Crystal	Space group	Theory	Bulk modulus [GPa]	lab value
AlRhCuNb	P4mm, No. 99	DFT-PBEsol	190	-
In3PSb2	Imm2	DFT (LDA)	53	-
Cu3Ba2As4	Ibam, No. 72	DFT-r2SCAN	61	-
Ni	Fm-3m	MEAM (force field)	188	bulk modulus = 186 GPa (isothermal)
MnLiK2H6	P-3m1, No. 164	DFT-PBEsol	17	-
chalcopyrite BeSiAs2	I-42d	DFT-HSE06	85	-
FeNa2KO3	Pnma, No. 62	r²SCAN+U	61	-
alunite (KAl3S2O14H6)	-	r²SCAN+rVV10	72	-
Ca2LaCu4Si4	Immm	DFT-r2SCAN	88	-
Zn3AuMg2	R-3m, No. 166	DFT-r2SCAN	90	-
MnCrSc	I2_12_12_1, No. 24	DFT-r2SCAN	62	-
alpha-CrCdO4	-	DFT-r2SCAN	59	-
PtSrGe3	I4mm, No. 107	DFT-r2SCAN	89	-
Ag3Mg4Ge	R-3m, No. 166	DFT-r2SCAN	67	-
AlBa3O4	Pnma, No. 62	DFT-r2SCAN	63	-
Pt2CuNi3	C2/m, No. 12	SevenNet-0 (machine-learned potential)	209	-